DFT results

[r2SCAN] monoclinic FHoMoO₄ (P2₁/c), at 600 K: frequency below which heat is carried in 100 nm grains (50%) = 55 cm-1, frequency below which heat is carried in 100 nm grains (90%) = 774 cm-1
[PBEsol] tetragonal Al₄Cr₃ (I4/mmm): density of states within about 0.2 eV of the Fermi level = 0.485 states/eV per atom, spin polarisation near the Fermi level = -15.06 %, largest spin moment on one atom = 1.843 μB, magnetocrystalline anisotropy (positive for an easy axis) = 0.023 meV/atom, magnetocrystalline anisotropy per volume (positive for an easy axis) = 0.275 MJ/m³, orbital moment of the most magnetic element = 0.001 μB
[HSE06] BaMgCoF6 (C2/c), (111) surface, ending in F over Co and F, from the bulk band edges: surface electron affinity = 1.76 eV
[r2SCAN] LaAgZn (Pnma): volume = 23.2 Å³/atom
[r²SCAN shifted to the HSE06 gap] tetragonal Fr₂KCmF₆ (I4/m): refractive index at long wavelengths = 1.52, electronic permittivity = 2.32, refractive index at 589 nm = 1.53, birefringence at long wavelengths = 0.000, birefringence at 589 nm = 0.000, Abbe number = 81
[r2SCAN] AgGa0.233Al0.767O2 (R-3m), random alloy: mean nearest neighbour distances (Ga–O) = 1.98 Å, mean nearest neighbour distances (Al–O) = 1.92 Å
[HSE06 + SOC] tetragonal AlHf₂Ni₂Sb (I4̄2d), conduction-band electrons: Seebeck coefficient at 600 K (doping 1e+18 per cm³) = -527 μV/K, Seebeck coefficient at 600 K (doping 1e+19 per cm³) = -406 μV/K, Seebeck coefficient at 600 K (doping 1e+20 per cm³) = -221 μV/K, Seebeck coefficient at 600 K (doping 1e+21 per cm³) = -73 μV/K
[PBEsol] orthorhombic Co₆FeNiPd₂ (Amm2): density of states within about 0.2 eV of the Fermi level = 0.868 states/eV per atom, spin polarisation near the Fermi level = -63.89 %, largest spin moment on one atom = 2.751 μB
[r²SCAN + SOC] monoclinic NbO₂ (P2₁/c), conduction-band electrons (remark: The undoped crystal's own electrons and holes change the coefficient by 10 μV/K or more up to 10¹⁹ per cm³ at 600 K and up to 10²⁰ at 900 K, and the second set's often at heavier doping and lower temperature too. Those values hang on the gap, and on giving electrons and holes the same relaxation time. r2SCAN usually makes a gap too narrow. HSE06 gives these bands a gap of 1.16 eV): highest power factor over relaxation time (300 K) = 12 ×10¹⁰ W/(m K² s), highest power factor over relaxation time (600 K) = 37 ×10¹⁰ W/(m K² s), highest power factor over relaxation time (900 K) = 65 ×10¹⁰ W/(m K² s)
[r2SCAN] orthorhombic LaNi₅Zn₇ (Imm2) (remark: metallic, and in good metals electrons carry most of the heat): bulk over shear modulus = 2.79, longitudinal sound speed = 4.73 km/s, transverse sound speed = 2.33 km/s, mean sound speed = 2.61 km/s, Debye temperature = 324 K, minimum lattice thermal conductivity = 0.90 W/(m K)
[r2SCAN] tetragonal BO₄Ta (I4₁/a), temperature: 300: lattice thermal conductivity along c at 300 K by the Boltzmann equation in r2SCAN = 12.57 W/(m K)
[r2SCAN] ZrGe2O6 (P-31m): lattice thermal conductivity in its best direction at 300 K by the Boltzmann equation in r2SCAN = 17.74 W/(m K)
[r²SCAN+rVV10 with HSE06 band edges] SnWO₄(010) (Pnna) covered by TaN(101̄0) (P6̄2m) (remark: this method failed a lab check: a barrier's change between two metals on one substrate): electron barrier = -0.0526 eV, hole barrier = 1.83 eV
[r²SCAN+rVV10] amorphous Zn79Ga13In8 oxide (remark: a learned potential made the glass): Cahill-Pohl minimum thermal conductivity at 300 K = 0.92 W/(m K), Cahill-Pohl minimum thermal conductivity at high temperature = 1.0 W/(m K), longitudinal speed of sound = 5.08 km/s, transverse speed of sound = 2.44 km/s
[PET-MAD-S 1.6 (machine-learned potential)] rhombohedral Pb₄Se₂SnTe₃ (R3m) (remark: without LO-TO splitting): highest zone-center phonon = 144 cm-1
[r²SCAN+rVV10 shifted to the HSE06 gap] Ca5As8 (C2/m): refractive index at 589 nm (at 29° from a) = 4.19, refractive index at 589 nm (along b) = 4.31, refractive index at 589 nm (at 11° from c) = 4.78